DFT results

formula  space group  theory  result
Y2Sc  C2/m, no. 12  r²SCAN  EFG Vzz (Sc) 1.73 ×10²¹ V/m²; Sc quadrupolar asymmetry parameter ηQ 0.55; modulus of the scandium nuclear quadrupole coupling e²Qq/h 9.20 MHz; frequency of the uppermost Sc NQR line 1.91 MHz
Y2NiGa  P21/m  r²SCAN  EFG Vzz (Ni) 5.53 ×10²¹ V/m²; Ni quadrupolar asymmetry parameter ηQ 0.49; modulus of the nickel nuclear quadrupole coupling e²Qq/h 21.7 MHz; frequency of the uppermost Ni NQR line 11.3 MHz; EFG Vzz (Ga) 6.10 ×10²¹ V/m²; Ga quadrupolar asymmetry parameter ηQ 0.20
Sc5ZrGa6  Cmmm, no. 65  r²SCAN  EFG Vzz (Zr) 0.60 ×10²¹ V/m²; Zr quadrupolar asymmetry parameter ηQ 0.58; modulus of the zirconium nuclear quadrupole coupling e²Qq/h 2.55 MHz; frequency of the uppermost Zr NQR line 0.723 MHz
ScNi2B2  I4/mmm, no. 139  r²SCAN  EFG Vzz (Sc) -0.88 ×10²¹ V/m²; Sc quadrupolar asymmetry parameter ηQ 0.00; modulus of the scandium nuclear quadrupole coupling e²Qq/h 4.66 MHz; frequency of the uppermost Sc NQR line 0.999 MHz; EFG Vzz (Ni) -0.48 ×10²¹ V/m²; Ni quadrupolar asymmetry parameter ηQ 0.00
ScMgGaSn  Pmmm  r²SCAN  EFG Vzz (Sc) 0.46 ×10²¹ V/m²; Sc quadrupolar asymmetry parameter ηQ 0.44; modulus of the scandium nuclear quadrupole coupling e²Qq/h 2.46 MHz; frequency of the uppermost Sc NQR line 0.517 MHz; EFG Vzz (Mg) 0.63 ×10²¹ V/m²; Mg quadrupolar asymmetry parameter ηQ 0.15
Fr2Na3I5  C2/m, no. 12  r2SCAN+rVV10  EFG Vzz (Fr) -5.00 ×10²¹ V/m²; Fr quadrupolar asymmetry parameter ηQ 0.15
LiYMo3O8  P3m1  r2SCAN+U  EFG Vzz (Li) -0.12 ×10²¹ V/m²; Li quadrupolar asymmetry parameter ηQ 0.05; modulus of the lithium nuclear quadrupole coupling e²Qq/h 0.116 MHz; frequency of the uppermost Li NQR line 0.058 MHz; EFG Vzz (Y) -2.75 ×10²¹ V/m²; Y quadrupolar asymmetry parameter ηQ 0.51
Tl2U3S8  C2/m, no. 12  r2SCAN+rVV10  EFG Vzz (Tl) -5.19 ×10²¹ V/m²; Tl quadrupolar asymmetry parameter ηQ 0.66
HfZrNbPd  P4mm, no. 99  r²SCAN  EFG Vzz (Pd) -10.1 ×10²¹ V/m²; Pd quadrupolar asymmetry parameter ηQ 0.00; modulus of the palladium nuclear quadrupole coupling e²Qq/h 160 MHz; frequency of the uppermost Pd NQR line 48.1 MHz
BaScSe2F  P4/mmm  r²SCAN  EFG Vzz (Ba) 0.94 ×10²¹ V/m²; Ba quadrupolar asymmetry parameter ηQ 0.00; modulus of the barium nuclear quadrupole coupling e²Qq/h 5.35 MHz; frequency of the uppermost Ba NQR line 2.68 MHz; EFG Vzz (Sc) -1.88 ×10²¹ V/m²; Sc quadrupolar asymmetry parameter ηQ 0.00
CsYZnO3  Cmcm, no. 63  r²SCAN  EFG Vzz (Cs) 10.3 ×10²¹ V/m²; Cs quadrupolar asymmetry parameter ηQ 0.12; modulus of the cesium nuclear quadrupole coupling e²Qq/h 0.855 MHz; frequency of the uppermost Cs NQR line 0.183 MHz; EFG Vzz (Y) 8.99 ×10²¹ V/m²; Y quadrupolar asymmetry parameter ηQ 0.59
PrSbO4  P21/c  r²SCAN  EFG Vzz (Sb) 7.39 ×10²¹ V/m²; Sb quadrupolar asymmetry parameter ηQ 0.15; modulus of the antimony nuclear quadrupole coupling e²Qq/h 97.0 MHz; frequency of the uppermost Sb NQR line 29.0 MHz